PET-MAD-S 1.6 (machine-learned potential) run on Y₂Ag₃AuIn₂ [P-4m2, No. 115] finished: unit-cell volume = 168.7 Å³, number of formula units Z = 1, volume per atom = 21.08 Å³